Formula & Space group & Method & Volume of the unit cell [Å³] & Number of formula units Z & Volume per atom [Å³] \\
\hline
MgSc3Cu2 & P4/mmm & DFT-PBEsol & 112.2 & 1 & 18.69 \\